Computed values

AlBPSb (P3m1), at 6 GPa | PBE0 | calculated band gap 1.92 eV